Calculated properties

1. ordered YAs0.75Sb0.25 (Cmmm): PBEsol bulk modulus 78 GPa
2. C14H8N2O6U (P-1): r2SCAN+rVV10 bulk modulus 26 GPa
3. calcite (CaCO3): B3LYP bulk modulus 77 GPa; vs expt.: bulk modulus = 76.8 GPa (calcite, isotropic polycrystalline average)
4. RhCrZnO4 (Imma): r2SCAN+U bulk modulus 200 GPa
5. Co5Mn6Ge (Pmmm): r²SCAN bulk modulus 159 GPa
6. GaAuTi4C2 (P-6m2): PBEsol bulk modulus 163 GPa
7. Ca4SrBa4 (I4/mmm): r²SCAN bulk modulus 11 GPa
8. Bi4Ag3SrBa2 (P-4m2): r2SCAN+rVV10 bulk modulus 44 GPa
9. C7H4CdN4O3 (P2_1/c): r2SCAN+rVV10 bulk modulus 28 GPa
10. Zr6FeP2 (P-62m): r²SCAN bulk modulus 125 GPa
11. RhSbSe3 (Pnma): r²SCAN bulk modulus 45 GPa
12. La2LiGe3 (Fmmm): r2SCAN+rVV10 bulk modulus 71 GPa
13. La2PtAs2 (P63/mmc): r2SCAN+rVV10 bulk modulus 95 GPa
14. Rb2Si2S5 (C2/c): r2SCAN+rVV10 bulk modulus 18 GPa
15. ZnAlGaSe2Te2 (C2): PET-OMat-S (machine-learned potential) bulk modulus 33 GPa
16. chalcopyrite CuTlSe2: r²SCAN bulk modulus 54 GPa